DFT results

3C-SiC (space group F-43m), gap: HSE06, wavelength: 193, period: 100, width: 30, height: 300 by r2SCAN with the gap of HSE06, with independent particles -> refractive index n of the film at 193 nm 3.73, optical constant k of the film at 193 nm 0.51